Calculated properties

Calculations on intermetallic Nb$_{5}$Rh$_{6}$Ga (space group Immm, No. 71) with r²SCAN yield an absorption cross section per unit volume of a small sphere in water from 400 to 700 nm of 9.1 μm²/μm³ and an absorption cross section per unit volume of a small sphere in water from 700 to 1350 nm of 3.1 μm²/μm³. Calculations on alpha-CaCl$_{2}$·4H$_{2}$O with r2SCAN+rVV10 yield a VB1–VB2 splitting of 0.01 eV. Calculations on Mn3Ga2Al (space group Cmmm) with r²SCAN yield a largest sphere-integrated spin magnetic moment of 3.37 μ_B. Calculations on the tantalum ruthenium phosphide TaRu$_{2}$P (space group Pnma, No. 62) with r²SCAN yield an interband ε$_{2}$ at 0.5 eV of 19, an interband ε$_{2}$ at 0.75 eV of 17, an interband ε$_{2}$ at 1 eV of 20, an interband ε$_{2}$ at 1.25 eV of 22, an interband ε$_{2}$ at 1.5 eV of 30 and an interband ε$_{2}$ at 2 eV of 32. Calculations on a dilute Nb solute in AlHf4N3 (space group P63/mmc) with r²SCAN yield an E$_{sol}$(Nb) of 0.33 eV, an enthalpy of solution of Nb at saturation of 0.69 eV and a change in crystal volume on incorporating a single niobium impurity of -2.3 Å3. Calculations on BaYAuTe$_{2}$Se (space group Cmcm, No. 63) with r2SCAN+rVV10 yield a calculated direct band gap of 1.24 eV and a calculated band gap including spin-orbit coupling of 0.85 eV. Calculations on the strontium bismuth sulfide SrBi$_{2}$S$_{6}$ (space group P-31m, No. 162) (-1% axial strain in the [1-100] direction) with PBEsol yield a minimum optical phonon frequency ω$_{min}$ at the Γ point (imaginary modes negative) of -25.69 cm-1. With PBEsol, we obtain for intermetallic TiNi$_{2}$ (space group Fd-3m, No. 227) (-0.8% axial strain in the [001] direction) a cell volume per atom of 12 A^3/atom. Calculations on Rb$_{2}$NaRhI$_{2}$Br$_{4}$ (space group C2/m, No. 12) with optB88-vdW yield a cell volume per atom of 35 A^3/atom. Calculations on lanthanum hafnium oxide (La$_{2}$Hf$_{2}$O$_{7}$) (space group Cmc2$_{1}$, No. 36) with r²SCAN yield a maximum e$_{33}$ over all directions of 1.99 C/m², a maximum d$_{33}$ over all directions of 17.9 pC/N, a maximum shear piezoelectric coefficient d of 33.9 pC/N, an unsigned hydrostatic piezo coefficient d$_{h}$ of 23.5 pC/N, a maximum longitudinal piezoelectric voltage coefficient of 59.0 mV m/N and a highest electromechanical coupling constant K² (thickness mode) of 9.3 %. With r2SCAN+rVV10, we obtain for a (10-1)-oriented surface of BiAsTe$_{3}$ (space group P2$_{1}$/m, No. 11) (terminated by 2 Te over As, from the bulk band edges) a surface electron affinity of 4.5 eV. With r²SCAN, we obtain for Y3Mg2AgAu2In (space group Amm2) an E$_{f}$ of -0.7 eV atom⁻¹. Calculations on the copper palladium fluoride CuPdF$_{4}$ (space group P2$_{1}$/c, No. 14) with r2SCAN+rVV10 yield an E$_{f}$ of -1.6 eV atom⁻¹. With r2SCAN+rVV10, we obtain for Ba6RhAu (space group C2/m) a shear modulus G of 7.5 GPa, a Young's modulus (Y) of 18.7 GPa, a ν of 0.25, a theoretical density of 4.71 g/cm³, a bulk modulus −V(∂P/∂V) of 11.8 GPa and an A^U of 0.65. Calculations on Ni2Si(P2O7)2 (space group C2/c) with r2SCAN+U yield an elastic stiffness constant C$_{11}$ of 171 GPa, an elastic stiffness constant C$_{12}$ of 49.0 GPa, an elastic stiffness constant C$_{13}$ of 55.7 GPa, an elastic stiffness constant C$_{22}$ of 119 GPa, an elastic stiffness constant C$_{23}$ of 39.4 GPa and an elastic stiffness constant C$_{33}$ of 156 GPa. Calculations on the magnesium nickel palladium oxide MgNiPdO$_{4}$ (space group Imma, No. 74) (T/K = 300) with r2SCAN+U yield a phononic part of the thermal conductivity of 35 W/m-K, an isotopically pure κ$_{ph}$ of 36 W/m-K, a lattice thermal conductivity at a crystallite size of 100 nm of 13 W/m-K, a phononic thermal diffusivity of 12 mm²/s, a C$_{V}$/V of 2.83 MJ/(m³ K) and a heat-capacity-weighted anharmonic linewidth-to-frequency ratio in percent of 0.73. With HSE06 + spin-orbit coupling, we obtain for holes in the valence band of CsNa$_{2}$Be$_{6}$(BO$_{3}$)$_{5}$ (space group C2, No. 5) (remark: The holes are so heavy that they may hop rather than move in bands, which the calculation assumes) a maximum power factor divided by relaxation time at 300 K of 4.6 ×10¹⁰ W/(m K² s), a maximum power factor divided by relaxation time at 600 K of 6.3 ×10¹⁰ W/(m K² s) and a maximum power factor divided by relaxation time at 900 K of 6.4 ×10¹⁰ W/(m K² s). With r²SCAN, we obtain for the potassium hafnium fluoride KHfF$_{5}$ (space group Immm, No. 71) a VB1–VB2 splitting of 0.24 eV. Calculations on intermetallic Zn$_{2}$LaCu (space group F-43m, No. 216) with PBEsol yield a cell volume per atom of 19 A^3/atom. Calculations on Ta on Zr's site next to interstitial O in monoclinic ZrO2 (space group P21/c) with HSE06 (remark: Ta_Zr–O_i(-2) is lower with its parts further apart) yield a μ$_{spin}$(q = -2) of 1 μ_B. With r²SCAN, we obtain for InNb2O6 (space group C2/m) (remark: has imaginary modes; may be too low, without LO-TO splitting) a maximum phonon wavenumber of 795 cm-1. With r2SCAN+U, we obtain for the rubidium lead cobalt fluoride Rb$_{2}$PbCoF$_{6}$ (space group C2/m, No. 12) a cell volume per atom of 17 A^3/atom. With r²SCAN, we obtain for P substituting for Se (site 3 of 3) in Mg4Zn4S5Se3 (space group P3m1) (1 in 9) a total spin moment per cell of 1 μ_B and a maximum site-projected spin moment of 0.429 μ_B. With r²SCAN, we obtain for intermetallic SrIr$_{4}$Ga$_{6}$ (space group P-6m2, No. 187) a N(E$_{F}$) including spin-orbit coupling of 0.30 per eV per atom. Calculations on VI$_{2}$·2H$_{2}$O (space group P-1, No. 2) with r2SCAN+U+rVV10 shifted to the HSE06 gap yield a direct absorption onset at α = 1 μm⁻¹ of 4.08 eV, a calculated E$_{onset}$ − E$_{g}$ of 0.40 eV, a direct absorption onset at α = 10 μm⁻¹ of 5.41 eV, a direct absorption coefficient at 589 nm of 0.00 per μm and an ideal PCE at 0.5 μm absorber thickness (direct transitions only) of 0.0 %. Calculations on intermetallic UFeAl$_{2}$ (space group Cmcm, No. 63) with r²SCAN yield a compression modulus of 102 GPa. With r2SCAN+rVV10 with HSE06 band edges, we obtain for TcP$_{3}$(100) [Pnma] grown on molybdenum ditelluride (0001) [P6$_{3}$/mmc] a valence band offset (TcP$_{3}$ relative to MoTe$_{2}$) of -0.0194 eV and a conduction band offset (TcP$_{3}$ relative to MoTe$_{2}$) of -0.278 eV. Calculations on a MgIn/zinc oxide (10-10) Schottky contact with r²SCAN yield an interfacial energy per unit area (γ$_{int}$) of -4.72 J/m2. Calculations on triniobium octachloride (Nb$_{3}$Cl$_{8}$) (space group P-3m1, No. 164) with r2SCAN+rVV10 shifted to the HSE06 gap yield a n(E ⊥ c) at 589 nm of 2.89 and a refractive index n in the crystallographic c direction at λ = 589 nm of 2.19. Calculations on CsHgInF6 (space group Imma) with r²SCAN yield a magnitude of e²qQ/h at the In site of 131 MHz and a maximum indium nuclear quadrupole resonance (NQR) frequency of 21.8 MHz. With r²SCAN, we obtain for Ti$_{2}$NiPtCu$_{2}$Al$_{2}$ (space group P-4m2, No. 115) an unscreened free-electron (Drude) plasma energy of 2.71 eV, a lowest plasmon energy of 16.13 eV, a solar absorptivity of the opaque material of 48 %, a visible transmittance T$_{vis}$ at a film thickness of 10 nm of 29 %, a hyperbolic spectral bandwidth Δ(ħω) of 0.00 eV and an average interband dielectric loss factor ε″ over the 800–2500 nm band of 32. With r²SCAN, we obtain for SrAu2InGa (space group P4/nmm) an E$_{f}$ of -0.6 eV atom⁻¹.